DFT results

InSnSb [R3m, rhombohedral] | r2SCAN+rVV10 | Bader volume averaged over In sites 26.5 Å^3 | Bader volume averaged over Sn sites 27.8 Å^3 | Bader volume averaged over Sb sites 32.9 Å^3
titanium orthosilicate [I$\bar{4}$, tetragonal], +3% biaxial strain in the (001) plane | DFT-PBEsol (remark: doubtful) | smallest first-neighbour distance of oxygen 1.630 Å
R-3m PtCoO2(01-12) on Amm2 BaTiO3(010) | r2SCAN+rVV10 | shortest distance across the interface 1.88 Å | dipole potential step across the interface 1.27 eV
half-Heusler LiInSi | DFT-HSE06 | theoretical band gap 0.60 eV
SbXe8I7F56 [I4], (001) surface | r2SCAN+rVV10 | specific surface energy 0.14 J m-2
MnScIrO$_{6}$ [P$\bar{3}$1c, trigonal] | r2SCAN+U | absolute value of eQV_zz/h at the scandium nucleus 4.33 MHz | highest NQR transition frequency for Sc 0.927 MHz | EFG tensor eigenvalue V$_{zz}$ for O 9.87 ×10²¹ V/m² | EFG asymmetry (O) 0.54 | absolute value of eQV_zz/h at the oxygen nucleus 6.11 MHz | highest NQR transition frequency for O 1.74 MHz
La$_{3}$Al$_{4}$Sn$_{2}$ [C2/m, monoclinic] | DFT-r2SCAN | width of the hyperbolic frequency range 0.00 eV | mean interband ε″ (800–2500 nm) 25
SrPd$_{3}$P [P4/nmm, tetragonal] | DFT-r2SCAN | C$_{abs}$/V of a small sphere in water (400–700 nm) 19 μm²/μm³ | C$_{abs}$/V of a small sphere in water (700–1350 nm) 6.1 μm²/μm³
ordered Ba$_{0.5}$Ca$_{0.5}$S [P6$_{3}$/mmc, hexagonal] | r2SCAN+rVV10 | cell volume per atom 27.1 Å³ per atom
Rb3AlBi2 [Ibam] | r2SCAN+rVV10 | EFG tensor eigenvalue V$_{zz}$ for Al -0.134 ×10²¹ V/m² | EFG asymmetry (Al) 0.66 | absolute value of eQV_zz/h at the aluminum nucleus 0.477 MHz | highest NQR transition frequency for Al 0.133 MHz | EFG tensor eigenvalue V$_{zz}$ for Bi -42.6 ×10²¹ V/m² | EFG asymmetry (Bi) 0.23
Mg2HgCdS4 [I-42m] | DFT-r2SCAN | formation energy -1.08 eV per atom
TiFe$_{2}$Al [P4/mmm, tetragonal], -0.75% biaxial strain in the (100) plane | DFT-HSE06 | theoretical band gap 0.00 eV
HfTiIn [P4/nmm, tetragonal] | DFT-r2SCAN | D$_{calc}$ 8.839 g/cm3 | mean NN distance 2.888 Å | lattice parameter a 4.132 Å | c 7.509 Å | Ti-site bond length averaged over the 9 nearest neighbours 3.012 Å
Ir$_{3}$Au$_{2}$In$_{8}$ [Cmmm, orthorhombic] | DFT-r2SCAN | real part of the dielectric function at 633 nm -3.2 | Im(ε) at 633 nm 15
Ba$_{4}$Bi$_{2}$O [I4mm, tetragonal], n-type carriers | HSE06+SOC | (PF/τ)_max (300 K, abs(S) ≥ 100 μV/K) 2.2 ×10¹⁰ W/(m K² s) | (PF/τ)_max (600 K, abs(S) ≥ 100 μV/K) 6.1 ×10¹⁰ W/(m K² s)
thulium nickel borocarbide [I4/mmm, tetragonal] | r2SCAN0 | cell volume per atom 10.3 Å³ per atom
AgCdVO$_{4}$(121) [Pnma, orthorhombic] | DFT-r2SCAN | specific surface energy 0.67 J m-2
Rb$_{2}$PaBr$_{2}$Cl$_{4}$ [I4/mmm, tetragonal] | r2SCAN+rVV10 | nearest-neighbour bond length d(Pa–Cl) 2.62 Å | nearest-neighbour bond length d(Pa–Br) 2.80 Å | nearest-neighbour bond length d(Rb–Br) 3.69 Å
F-43m ZnTe(110) on I-42d AgAlTe2(110), fit 2 | r2SCAN+rVV10 with dielectric-dependent hybrid r2SCAN band edges (remark: this method missed its lab check) | VBO (ZnTe relative to AgAlTe$_{2}$) -0.10 eV | CBO (ZnTe relative to AgAlTe$_{2}$) -0.08 eV
alpha-zirconium tungstate | DFT-r2SCAN | Zr 4d PDOS per atom integrated over occupied states 1.6 | occupied Zr 4d band centre relative to the VBM -3.28 eV | W 5d PDOS per atom integrated over occupied states 3.1 | occupied W 5d band centre relative to the VBM -3.63 eV | O 2p PDOS per atom integrated over occupied states 4.8 | occupied O 2p band centre relative to the VBM -2.07 eV
La2Ta3Ge4 [P21/c] | DFT-r2SCAN | theoretical band gap 0.00 eV
Ta$_{2}$Pt$_{9}$Zn [P4/mmm, tetragonal] | DFT-r2SCAN | Bader volume averaged over Ta sites 11.6 Å^3 | Bader volume averaged over Pt sites 16.8 Å^3 | Bader volume averaged over Zn sites 10.5 Å^3
Eu2Sc2Ge2O [I4/mmm] | DFT-r2SCAN | nearest-neighbour bond length d(Sc–O) 2.18 Å | nearest-neighbour bond length d(Eu–O) 2.72 Å | nearest-neighbour bond length d(Sc–Ge) 2.92 Å
ordered RuAs$_{1.5}$P$_{0.5}$ [Pm, monoclinic] | HSE06+SOC | undoped electrical conductivity over relaxation time along the best-conducting direction at 600 K 0.0024 ×10¹⁸ per Ω m s | undoped electrical conductivity over relaxation time along the best-conducting direction at 900 K 0.069 ×10¹⁸ per Ω m s | relaxation-time-normalized conductivity at 600 K (undoped, second-highest principal value) 0.0018 ×10¹⁸ per Ω m s | relaxation-time-normalized conductivity at 900 K (undoped, second-highest principal value) 0.056 ×10¹⁸ per Ω m s | smallest eigenvalue of the σ/τ tensor at zero doping and 600 K 0.0011 ×10¹⁸ per Ω m s | smallest eigenvalue of the σ/τ tensor at zero doping and 900 K 0.038 ×10¹⁸ per Ω m s